Compound & Symmetry & Method & Spin moment of Zr [μB] \\
\hline
ZrCl3 & P63/mcm & HSEsol & 0.24 \\